Computed values

Within r2SCAN, ScZr2Co9 in R-3m is found to have a d_NN(Co–Co) of 2.38 Å, a Zr–Co nearest-neighbor distance of 2.77 Å and a Sc–Co nearest-neighbor distance of 2.79 Å.
Within r2SCAN, rock-salt yttrium monoantimonide is found to have an elastic stiffness constant C33 of 153 GPa, an elastic stiffness constant C44 of 28.6 GPa and an elastic stiffness constant C66 of 28.6 GPa.
Within r2SCAN, HfAl3 on an InGaP2(110) substrate is found to have a γ_int of 1.04 J/m2.
Zr5Ga3O in P63/mcm was studied in r2SCAN, where its superconducting pairing gap equals 0.92 meV, its spread in the pairing gap Δ equals 40 %, its superconducting London penetration depth equals 110 nm, its superconducting coherence length equals 32 nm, its phonon-enhanced Sommerfeld coefficient equals 24 mJ/(K² mol of formula units) and its N_↑(E_F) + N_↓(E_F) equals 0.62 per eV per atom.